r2SCAN+U run on monoclinic Al4Cu3O8 in P2_1/c finished: conventional cell volume = 293.4 Å³, number of formula units Z = 2, volume per atom = 9.780 Å³
r²SCAN run on trigonal cuprous fluoride in P3_121 finished: conventional cell volume = 72.90 Å³, number of formula units Z = 3
GGA-PBE run on hexagonal SiGe in P-6m2 finished: conventional cell volume = 176.6 Å³, number of formula units Z = 4, volume per atom = 22.08 Å³
MACE-MPA-0 (machine-learned potential) run on orthorhombic Al4NiCo2Ir in Pmmm finished: conventional cell volume (8 atoms) = 98.17 Å³, volume per atom = 12.27 Å³
r²SCAN run on tetragonal PtPdNb in I4mm finished: conventional cell volume = 96.44 Å³, number of atoms in the cell = 6, volume per atom = 16.07 Å³
GGA-PBEsol run on monoclinic ordered Mg0.2Hg0.8S0.2Se0.8 in Cm finished: conventional cell volume = 554.5 Å³, number of atoms in the cell = 20
r2SCAN+U run on clinoferrosilite (iron(II) metasilicate) finished: conventional cell volume (40 atoms) = 441.2 Å³, volume per atom = 11.03 Å³
r²SCAN run on orthorhombic IrCo5MoW in Amm2 finished: conventional cell volume = 192.8 Å³, number of formula units Z = 2, volume per atom = 12.05 Å³
r²SCAN run on monoclinic Mg4Cd2S5O in Cm finished: conventional cell volume = 514.7 Å³, number of formula units Z = 2
r²SCAN run on hexagonal IrRuMg4Ge2 in P-6m2 finished: conventional cell volume (Z = 1) = 139.1 Å³, volume per atom = 17.39 Å³
MACE-MPA-0 (machine-learned potential) run on monoclinic CdPbSSe in Cm finished: conventional cell volume = 440.0 Å³, number of atoms in the cell = 16
r2SCAN+rVV10 run on tetragonal Ga2Cr4HfMg in P4/mmm finished: conventional cell volume (8 atoms) = 126.0 Å³, volume per atom = 15.75 Å³
r2SCAN+rVV10 run on monoclinic Mn3S3·2H2O in C2 finished: conventional cell volume (Z = 2) = 305.8 Å³
r²SCAN run on tetragonal AuNi2Zr in I-4m2 finished: conventional cell volume (Z = 2) = 117.0 Å³, volume per atom = 14.63 Å³
GGA-PBE run on rhombohedral YLa3O6 in R-3 finished: conventional cell volume (hexagonal axes, Z = 6) = 1059 Å³
r²SCAN run on ScPt7 in Fm-3m finished: conventional cell volume = 497.6 Å³, number of formula units Z = 4
vdW-DF3-opt2 run on MoOCl4 in I4 finished: conventional cell volume = 271.1 Å³, number of formula units Z = 2
GGA-PBEsol run on cubic RhTiAs in F-43m finished: conventional cell volume = 197.6 Å³, number of atoms in the cell = 12
r2SCANh run on tetragonal strontium tin oxide in I4/mmm finished: conventional cell volume = 527.6 Å³, number of formula units Z = 8
r²SCAN run on orthorhombic Pd6MoNb in Pmm2 finished: conventional cell volume (Z = 1) = 120.4 Å³
PET-MAD-S 1.6+D3(BJ) (machine-learned potential) run on tetragonal K2SeI4 in I4/mmm finished: conventional cell volume (Z = 2) = 576.3 Å³, volume per atom = 41.16 Å³
revTPSS run on Ti3Pd2 in I4/mmm finished: conventional cell volume = 156.4 Å³, number of atoms in the cell = 10
r2SCAN+rVV10 run on AgInTeSe in Cc finished: conventional cell volume (16 atoms) = 487.4 Å³
r²SCAN run on RbFe(SeO4)2 in C2/m finished: conventional cell volume (24 atoms) = 413.5 Å³